Within r²SCAN with HSE06 band edges, NbCr2 on ZnO(0001) (remark: this method failed its lab check) is found to have an E_c − E_F at the interface of -0.78 eV and an E_F − E_v at the interface of 3.28 eV.

YIr2(110) (Fd-3m) on top of ScAlO3(001) (Pnma) was studied in r²SCAN+rVV10 with HSE06 band edges (remark: this method failed a lab check: a barrier's change between two metals on one substrate), where its E_c − E_F at the interface equals 2.73 eV and its E_F − E_v at the interface equals 3.80 eV.